| Crystal | Symmetry | Case | Theory | Remark | Mean dopant-site bond length (CN = 3) [Å] |
|---|---|---|---|---|---|
| In8Te3Se4S | Pm, No. 6 | Bi dopant on a Te site (site 1 of 3), 1 out of 6 | r2SCAN+D3(BJ) | doubtful: the k-mesh, or the interpolation on it, may be too coarse | 2.901 |